{"formula": "hexagonal barium ruthenium trioxide (BaRuO₃)", "sg": "P6₃mc, No. 186", "case": "+3% biaxial strain in (10-10), no Poisson relaxation", "xc": "PBEsol+DMFT", "long-time d-shell moment in the paramagnet (maximum over sites) [μ_B]": 0.804, "largest instantaneous d-electron local moment [μ_B]": 1.706, "quasiparticle mass renormalization": 1.887}
{"formula": "YHf2N3", "sg": "Immm", "xc": "r2SCAN", "avg. Bader vol. (Y) [Å³]": 12.2, "avg. Bader vol. (Hf) [Å³]": 11.5, "avg. Bader vol. (N) [Å³]": 13.1}
{"formula": "monoclinic Na₂CaCeTe₄", "sg": "P2/m, No. 10", "xc": "r2SCAN+rVV10", "conduction-band density-of-states effective mass [m_0]": 39, "CB effective density of states at 300 K [cm^-3]": 6e+21, "spacing of the two lowest CBs [eV]": 0.00, "effective mass (holes) [m_0]": 1.6, "m_dh* [m_0]": 3.7, "effective valence band density of states (300 K) [cm^-3]": 1.8e+20}
{"formula": "hexagonal Ti₂PtAs₂", "sg": "P6₃/mmc, No. 194", "xc": "r2SCAN", "average volume per atom [Å³/atom]": 17}
{"formula": "monoclinic RbRuS₂", "sg": "C2/c, No. 15", "xc": "r2SCAN+rVV10", "conduction-band density-of-states effective mass [m_0]": 8.9, "CB effective density of states at 300 K [cm^-3]": 6.7e+20, "spacing of the two lowest conduction bands in the spin channel of the CBM [eV]": 0.54, "effective mass (holes) [m_0]": 1.5, "m_dh* [m_0]": 2.6, "effective valence band density of states (300 K) [cm^-3]": 1e+20}
{"formula": "perovskite barium zirconium trisulfide", "case": "nitrogen dopant on a sulfur site, Wyckoff 4c, x = 0.5, y = 0.25, z = 0.56, in the chemical potential limit that most favors the defect", "xc": "r2SCAN+rVV10 with HSE06 band edges", "formation energy for E_F in the middle of the band gap [eV]": 2.12}
{"formula": "tetragonal NbVPd₂", "sg": "P4/mmm, No. 123", "xc": "r2SCAN", "Nb-4d N(E_F) per eV per Nb atom": 0.94, "V-3d N(E_F) per eV per V atom": 1.06, "Pd-4d N(E_F) per eV per Pd atom": 0.33}
{"formula": "orthorhombic Hf₆CuAg₅", "sg": "Cmm2, No. 35", "xc": "r2SCAN+rVV10", "computed energy band gap [eV]": 0.0}
{"formula": "monoclinic Ca₃SnPb₂Te₆", "sg": "C2/m, No. 12", "xc": "HSE06", "average volume per atom [Å³/atom]": 33}
{"formula": "C12H7N3OS", "sg": "Cc", "xc": "r2SCAN+rVV10", "E above hull [meV/atom]": 303, "atomization energy per atom [eV per atom]": 5.34, "density [g/cm^3]": 1.52}
{"formula": "MnFe5Co6", "sg": "Immm", "xc": "r2SCAN", "elastic constant C44 [GPa]": 154, "elastic constant C55 [GPa]": 90.4, "elastic constant C66 [GPa]": 153}
{"formula": "monoclinic Rb₆AuI₃Br₂", "sg": "C2/m, No. 12", "xc": "r2SCAN+rVV10", "Rb root mean square displacement (1D RMSD) at 0 K [Å]": 0.058, "Au root mean square displacement (1D RMSD) at 0 K [Å]": 0.051, "I root mean square displacement (1D RMSD) at 0 K [Å]": 0.053, "Br root mean square displacement (1D RMSD) at 0 K [Å]": 0.059}